Calculated properties

When NH4Au(SCN)2 (space group C2/c) is calculated with r²SCAN+rVV10, the m_e* is 1.10 mₑ.